* LaPtIn₄ (space group Cmcm): r²SCAN unscreened free-carrier plasma energy ħω_p 4.30 eV, lowest of the three principal unscreened plasma energies 3.43 eV, lowest plasmon energy ħω_pl 12.15 eV, plasmonic quality factor −ε_1/ε_2 at 633 nm 0.31, fraction of incident sunlight absorbed by an opaque specimen 36 %, fraction of daylight transmitted by a 10-nm-thick film 21 %
* BeSc₂SiO₆ (space group P2₁/c): r²SCAN shear modulus 111 GPa, Young's modulus 287 GPa
* Cu(001) deposited on CaTiO₃(001): r2SCAN+rVV10 (remark: this method failed a lab check: a work of adhesion's change between two substrates) W_sep 1.01 J m-2, W_adh (upper limit 2 × metal surface energy) 1.01 J m-2, θ_c 120 degrees
* Ti3Co2Al (space group P4/mmm): r²SCAN cobalt site moment 1.50 μ_B
* K₂Ni₃S₄ (001) surface (space group Fddd), outermost layer K, subsurface 2 S, from the bulk band edges: r²SCAN surface electron affinity (EA) 2.20 eV
* RbAu₃S₂ (space group P-3m1): r2SCAN+rVV10 stiffness coefficient c11 30.7 GPa, stiffness coefficient c12 18.9 GPa, stiffness coefficient c13 15.0 GPa, stiffness coefficient c33 23.8 GPa, stiffness coefficient c44 10.9 GPa, stiffness coefficient c14 -2.3 GPa
* Ag₃SF₂ (space group Immm): r²SCAN stiffness coefficient c44 3.9 GPa, stiffness coefficient c55 10.2 GPa, stiffness coefficient c66 4.7 GPa
* SrMnSeO₆ (space group P312): r2SCAN+U abs(C_Q) for O 7.78 MHz, position of the highest-frequency peak in the oxygen NQR spectrum 2.14 MHz
* Cs₂InSb (space group Amm2): PBEsol lowest zone-center optical phonon frequency (negative if imaginary) 36.19 cm^-1
* Ni3Pt4Al (space group I4/mmm): PBEsol electronic mean free path λ at room temperature weighted by contribution to the current 11 nm, transport spin polarization P (majority minus minority) 40 %
* Ru₂ZrSi (space group Cmcm): r²SCAN heat of formation -0.73 eV/atom
* Ag₃NSeO₃ (space group R3c), Sr atom occupying an Ag lattice site, atomic chemical potentials pinned by the products of host decomposition: r2SCAN with HSE06 band edges energy of defect formation with the Fermi level at the gap centre 1.53 eV
* Hf₃ZrSb₂As₂ (space group P3m1): r²SCAN closest Hf–As contact distance 2.65 Å, closest Zr–As contact distance 2.68 Å, closest Hf–Sb contact distance 2.93 Å
* K₂SrCu(NO₂)₆ (100) surface (space group Fmmm), outermost layer half a plane of K₂O₄, subsurface N: r²SCAN shift of the outer K atoms toward the vacuum, relative to the slab midplane -0.37 Å, shift of the outer O atoms toward the vacuum, relative to the slab midplane -0.01 Å
* NH₄LiPO₃F (space group P2₁/c): r2SCAN+rVV10 average phonon frequency of the Li atoms 441 cm^-1, average phonon frequency of the P atoms 636 cm^-1, average phonon frequency of the O atoms 497 cm^-1, average phonon frequency of the N atoms 628 cm^-1, average phonon frequency of the H atoms 1739 cm^-1, average phonon frequency of the F atoms 340 cm^-1
* P-4m2 Ga2AsP(100) [zincblende (110)] on F-43m GaP(110): r2SCAN+rVV10 with HSE06 band edges (remark: not checked against measurements) valence band offset E_v(Ga₂AsP) − E_v(GaP) 0.37 eV, conduction band offset E_c(Ga₂AsP) − E_c(GaP) -0.08 eV
* Bi₂Ge₂Se₅ (space group P-3m1), vacant Se site, crystallographic site 2d, x/a = 1/3, y/b = 2/3, z/c = 0.41: r2SCAN+rVV10 with HSE06 band edges (remark: further charges may be stable; By its imaginary polar vibration the perfect crystal would distort at 0 K, and these numbers are for the undistorted form) zero-phonon line (ZPL) for hole capture at q = +1 0.51 eV, reorganisation energy λ for hole capture by a centre of charge +1 0.21 eV, average vibrational quantum for hole capture by a center of charge +1 12 meV, S (Huang–Rhys, lower bound) for h⁺ capture at q = +1 17.4, classical energy barrier for hole capture by multiphonon emission at charge +1 0.11 eV, PL peak position for radiative hole capture by the +1 charge state 0.31 eV
* NiCo2IrSe8 (space group P2/m): r²SCAN electric field gradient V_zz at Ni 1.61 ×10²¹ V/m², abs(C_Q) for Ni 6.32 MHz, position of the highest-frequency peak in the nickel NQR spectrum 3.16 MHz, electric field gradient V_zz at Co 1.77 ×10²¹ V/m², EFG asymmetry parameter η at the Co site 0.62
* α-Na₂S₂: r²SCAN electron effective mass m* 0.41 m_0
* CsZnCrCl₆ (space group P312): r2SCAN+U+rVV10 energy offset ΔE to the next same-spin valence band 0.02 eV
* Zr₂W₂C₃ (space group C2/m): r²SCAN worst-axis resistivity scaling figure of merit ρ_0 × λ 16.8 ×10⁻¹⁶ Ω m²
* CaC₂ (space group I4/mmm): r²SCAN computed E_g 1.66 eV
* MgIn8 (space group I4/mmm): r²SCAN shear modulus 5.9 GPa, Young's modulus 16.8 GPa, Poisson's ratio 0.44, density ρ 6.86 g/cm^3, B 44.0 GPa, universal elastic anisotropy index 0.20
* Y₂ScMg₆ (space group P6/mmm): r²SCAN electric field gradient V_zz at Y 2.22 ×10²¹ V/m², EFG asymmetry parameter η at the Y site 0.00, electric field gradient V_zz at Sc -3.37 ×10²¹ V/m², EFG asymmetry parameter η at the Sc site 0.00, abs(C_Q) for Sc 17.9 MHz, position of the highest-frequency peak in the scandium NQR spectrum 3.84 MHz
* MnFe₁₄Si (space group Cmmm): r²SCAN intraband plasma frequency 4.08 eV, Fermi velocity v_F (rms) 3.47 ×10⁵ m/s, bulk resistivity × electron mean free path 12.2 ×10⁻¹⁶ Ω m², lowest free-carrier plasma energy 3.90 eV, largest principal value of ω_p 4.39 eV, ρ_0λ along the best axis 9.94 ×10⁻¹⁶ Ω m²
* GaAl4P2As3 (space group I-4m2), +1.5% uniaxial strain along [110], other dimensions held: GFN1-xTB (tight binding) strain energy 1.437 meV atom⁻¹, uniaxial stress σ (positive in tension) 1.404 GPa
* ThBiSb (space group Pnma): r2SCAN, intrinsic part, bands filled at 300 K SHC for spin along the spin-current direction (r2SCAN) 65 ħ/e S/cm, r2SCAN SHC 29 ħ/e S/cm
* MgAlON (space group Pca2₁), T = 300 K: r²SCAN κ_ph 69 W/(m K), k_L (no isotope scattering) 73 W/(m K), phonon thermal conductivity for a grain size of 100 nm 33 W/(m K), phononic thermal diffusivity 28 mm²/s, isochoric heat capacity per unit volume 2.48 MJ/(m³ K), heat-capacity-weighted anharmonic linewidth-to-frequency ratio in percent 0.34
* Ba₂Pd₆PtP (space group C2/m): r²SCAN DOS(E_F) 0.41 per eV per atom
* Be₂Cd₃STe₄ (space group R3m): HSE06 lowest zone-center optical phonon frequency (negative if imaginary) -151.1 cm^-1
* Sr-åkermanite (Sr₂MgSi₂O₇), single point on the r2SCAN geometry: G0W0@PBE computed smallest valence-to-conduction band separation at the same k-point 7.74 eV
* Nd₂Mo₄O₁₅ (space group P-1): r²SCAN stiffness coefficient c24 2.9 GPa, stiffness coefficient c25 4.2 GPa, stiffness coefficient c26 -2.2 GPa, stiffness coefficient c34 6.3 GPa, stiffness coefficient c35 0.3 GPa, stiffness coefficient c36 -2.4 GPa